RhLaO3 (Pnma, no. 62), at 300 K | r²SCAN | frequency below which phonons contribute 50% of κL in 100 nm grains: 80 cm-1 | frequency below which phonons contribute 90% of κL in 100 nm grains: 225 cm-1
Au3Nb (P4/mmm, no. 123) | r²SCAN | 4d orbital population per Nb atom (occupied states): 4.3 | occupied Nb 4d band centre relative to EF: -2.47 eV | 5d orbital population per Au atom (occupied states): 9.7 | occupied Au 5d band centre relative to EF: -4.72 eV
Mn4Si7 (P-4c2, no. 116) | r²SCAN | 3d orbital population per Mn atom (occupied states): 6.3 | occupied Mn 3d band center relative to the valence band maximum: -1.86 eV | 3p orbital population per Si atom (occupied states): 2.7 | occupied Si 3p band center relative to the valence band maximum: -4.81 eV
Cs4Au2BiP (Amm2) | TM | effective mass of electrons: 0.44 m₀
Al5CuIr4 (P4/mmm, no. 123) | r²SCAN | C11: 377 GPa | C12: 142 GPa | C13: 166 GPa | C33: 308 GPa | C44: 138 GPa | C66: 135 GPa
BeBaCl4 (P2_1/m, no. 11) | r²SCAN + spin-orbit coupling | valence-band spin splitting: 0.00 meV | VB spin-splitting coefficient α: 0.00 eV Å | spin-orbit-induced spin splitting in the conduction band: 0.00 meV | conduction band spin splitting parameter αc: 0.00 eV Å
In4Br3F (Pmn2_1, no. 31) | r²SCAN+rVV10 | volume per atom: 29 Å³ per atom
defect spinel Ti3Zn2O8 | r²SCAN | average Bader volume per Zn atom: 10.4 Å3 | average Bader volume per Ti atom: 6.9 Å3 | average Bader volume per O atom: 13.2 Å3
C12H9BrClN3O3 (Cc) | r²SCAN+rVV10 | zz component of the Br electric-field-gradient tensor in its principal axis system: 83.3 ×10²¹ V/m² | ηQ(Br): 0.17 | absolute value of eQV_zz/h at the bromine nucleus: 622 MHz | maximum bromine nuclear quadrupole resonance (NQR) frequency: 312 MHz | zz component of the Cl electric-field-gradient tensor in its principal axis system: 36.2 ×10²¹ V/m² | ηQ(Cl): 0.24
Mg6ZnGa2 (Immm) | r²SCAN | E_form: -0.1 eV per atom
Ni2YbAs2 (Fmmm, no. 69) | HSE | computed electronic band gap: 0.0 eV
NbZrNa3Si3O12 (Cc, no. 9) | r²SCAN+rVV10 | volume per atom: 13 Å³ per atom
P6422 TaSi2(0001) on P63/mmc MoTe2(0001) | r²SCAN+rVV10 (remark: this method failed a lab check: work of separation) | work of separation: 0.77 J/m2
ZrTi2Mg (P4mm, no. 99) | GGA-PBEsol (remark: without LO-TO splitting) | top zone-centre optical mode: 270 cm-1
Zn4TiSc3 (P4/mmm, no. 123) | r²SCAN | ρλ product along the least favorable axis: 20.5 ×10⁻¹⁶ Ω m²
anatase TiO2 (I4_1/amd, no. 141) | TASK | computed Eg (direct): 3.333 eV; vs measured: smallest direct gap 3.5 eV (anatase)